[r2SCAN meta-GGA] Fe2Rh5Ir5 [P-1, No. 2]: net moment = 0.00 μB per atom
[r2SCAN meta-GGA] CuNbO3 [C2/m, No. 12]: electron Frohlich coupling = 3.31, electron polaron binding = 241 meV, mean longitudinal polar phonon = 71 meV
[r2SCAN+rVV10] SnSe5 [C2/m, No. 12]: electrons per atom (filled shells, Sn 5s) = 1.3, band centre from the valence band top (filled shells, Sn 5s) = -7.72 eV, electrons per atom (filled shells, Sn 5p) = 2.1, electrons per atom (filled shells, Se 4p) = 4.2, band centre from the valence band top (filled shells, Se 4p) = -2.72 eV
[r2SCAN meta-GGA] Ba3Mn2IrO9 [R-3m]: net moment = 0.00 μB per atom
[r2SCAN meta-GGA] MgAg6In [Amm2]: plasma frequency = 7.28 eV, rms Fermi velocity = 11.2 ×10⁵ m/s, resistivity times mean free path = 11.2 ×10⁻¹⁶ Ω m², lowest plasma frequency = 6.58 eV, highest plasma frequency = 8.11 eV, resistivity times mean free path along best axis = 9.25 ×10⁻¹⁶ Ω m²
[r2SCAN+rVV10] Ba8BiP4 [C2/m]: Poisson ratio = 0.35, density = 3.80 g/cm³, hydrostatic bulk modulus = 17.1 GPa
[r2SCAN meta-GGA] TiCuGa [Immm, No. 71]: energy of formation = -0.34 eV per atom
[r2SCAN + spin-orbit coupling] alpha-LaS2 [P21/c, No. 14], n-type carriers (remark: The undoped crystal's own electrons and holes change the coefficient by 10 μV/K or more up to 10¹⁸ per cm³ at 900 K, and the second set's often at heavier doping and lower temperature too. Those values hang on the gap, and on giving electrons and holes the same relaxation time. r2SCAN usually makes a gap too narrow. HSE06 gives these bands a gap of 1.33 eV): Seebeck coefficient at 600 K (doping 1e+18 per cm³) = -481 μV/K, Seebeck coefficient at 600 K (doping 1e+19 per cm³) = -286 μV/K, Seebeck coefficient at 600 K (doping 1e+20 per cm³) = -115 μV/K
[r2SCAN meta-GGA] TiRh4Zn2Si [P4/mmm, No. 123]: electrons per atom (filled shells, Si 3p) = 2.9, band centre from the Fermi level (filled shells, Si 3p) = -5.07 eV
[r2SCAN+U] CrP2O6 [C2/c, No. 15]: bulk modulus = 48 GPa
[HSE06 + spin-orbit coupling] Pd3TlH [Pm-3m, No. 221], p-type transport: Seebeck coefficient at 900 K (doping 1e+18 per cm³) = 22 μV/K, Seebeck coefficient at 900 K (doping 1e+19 per cm³) = 22 μV/K, Seebeck coefficient at 900 K (doping 1e+20 per cm³) = 22 μV/K, Seebeck coefficient at 900 K (doping 1e+21 per cm³) = 23 μV/K
[r2SCAN and HSE06] alpha-Eu2GeS4 (remark: signs depend on the cell's orientation): piezoelectric strain coefficient (d14) = 0.2 pC/N, piezoelectric strain coefficient (d16) = -3.1 pC/N, piezoelectric strain coefficient (d21) = 2.3 pC/N, piezoelectric strain coefficient (d22) = -13.9 pC/N, piezoelectric strain coefficient (d23) = 3.5 pC/N, piezoelectric strain coefficient (d25) = 1.0 pC/N
[r2SCAN meta-GGA] Ba3(Te2O5)(TeO3)Br2 [Pnma]: energy above hull = 0.0 meV/atom, cohesive energy = 4.44 eV/atom, density = 5.19 g/cm³, formation energy with spin-orbit coupling = -2.035 eV/atom
[r2SCAN+rVV10 shifted to the HSE06 gap] SrSn2S4 [Pnma]: refractive index at 589 nm (along a) = 2.65, refractive index at 589 nm (along b) = 2.70, refractive index at 589 nm (along c) = 2.78
[r2SCAN+U] Rb2NaMoF6 [Fm-3m, No. 225], (100) surface plane, terminated by a half-occupied layer of Rb, with F beneath: moment within spheres of topmost atoms (Mo) = 1.71 μB
[r2SCAN meta-GGA] TiTaB [Cmcm, No. 63]: field gradient Vzz (Ti) = -1.13 ×10²¹ V/m², field gradient's asymmetry (Ti) = 0.87, quadrupole coupling size (Ti) = 6.73 MHz, highest NQR line (Ti) = 1.33 MHz, field gradient Vzz (Ta) = 3.43 ×10²¹ V/m², field gradient's asymmetry (Ta) = 0.70
[r2SCAN meta-GGA] NiCu [Pmmn] (remark: metallic, and in good metals electrons carry most of the heat): bulk over shear modulus = 2.78, longitudinal sound speed = 5.51 km/s, transverse sound speed = 2.72 km/s, mean sound speed = 3.05 km/s, Debye temperature = 410 K, minimum lattice thermal conductivity = 1.2 W/(m K)
[r2SCAN meta-GGA] SrSnO [P4/mmm]: energy of formation = -1.70 eV per atom
[r2SCAN with the RPA's correction] wurtzite BeO, neutral oxygen-site vacancy (VO): energy of a vacancy of O with the RPA's correction = 8.06 eV
[r2SCAN+rVV10] Rb2CeI4Br2 [C2/m, No. 12]: energy above hull = 48 meV/atom, cohesive energy = 3.28 eV/atom, density = 4.42 g/cm³, formation energy with spin-orbit coupling = -1.637 eV/atom
[r2SCAN meta-GGA] Hf2GaC [P63/mmc, No. 194]: volume = 16.2 Å³ per atom
[r2SCAN meta-GGA] HfNb2C2 [Immm, No. 71]: bulk modulus = 214 GPa
[AMSET without the carriers' screening of phonons (r2SCAN's bands fitted to HSE06's, with spin-orbit coupling)] CdInAlTe4 [I-4, No. 82]: mobility of electrons at 900 K by AMSET = 17 cm²/(V s), peak power factor with electrons at 900 K by AMSET = 14.9 μW/(cm K²), Seebeck coefficient with 10¹⁹ electrons per cm³ at 900 K by AMSET = -430 μV/K, peak figure of merit with electrons at 900 K for an assumed lattice = 0.84, mobility of electrons at 900 K by AMSET along the second-best axis = 22 cm²/(V s), rate at which polar phonons scatter electrons in the pure crystal at 900 K = 174.6 per ps
[DFT (PBEsol)] TaTiSiC3 [P3m1, No. 156]: lowest optical phonon at the zone centre (negative if imaginary) = 79.28 cm⁻¹
[HSE06 hybrid DFT] ordered Mg0.25Cd0.25Hg0.5Se [P3m1, No. 156], P3m1 ordered phase, 20% dissimilar pairs: volume = 28.6 Å³ per atom
[r2SCAN meta-GGA] Nb3C3Sb [P4/mmm, No. 123]: energy of formation = -0.27 eV per atom
[optB88-vdW] PdSe2Br6 [P-1, No. 2], under 4 GPa pressure (remark: doubtful: it relaxed to a cell whose proportions differ from the given one's by over 8%): lowest optical phonon at the zone centre (negative if imaginary) = 40.00 cm⁻¹
[r2SCAN meta-GGA] WCr2Rh9 [R3m, No. 160]: bulk modulus = 257 GPa
[r2SCAN+U+rVV10 shifted to the HSE06 gap] Ba2MnBr6 [P21/c, No. 14]: refractive index at long wavelengths = 1.88, electronic permittivity = 3.53, refractive index at 589 nm = 1.92, birefringence at long wavelengths = 0.019, birefringence at 589 nm = 0.020, Abbe number = 32
[r2SCAN+rVV10] BaSrMgP2 [Cmc21, No. 36]: elastic constant (C11) = 98.8 GPa, elastic constant (C12) = 31.7 GPa, elastic constant (C13) = 26.0 GPa, elastic constant (C22) = 81.7 GPa, elastic constant (C23) = 31.8 GPa, elastic constant (C33) = 59.0 GPa
[r2SCAN+rVV10] ordered AgInTe1.5S0.5 [C2, No. 5], (110) surface plane, S-terminated, with In beneath and, on the other side, Ag-terminated, with Te beneath: mean surface energy = 0.43 J/m², mean tensile surface stress averaged over directions = 0.0 N/m
[r2SCAN meta-GGA] La3Ir2B2N3 [I4/mmm, No. 139]: elastic constant (C11) = 241 GPa, elastic constant (C12) = 134 GPa, elastic constant (C13) = 134 GPa, elastic constant (C33) = 301 GPa, elastic constant (C44) = 75.7 GPa, elastic constant (C66) = 107 GPa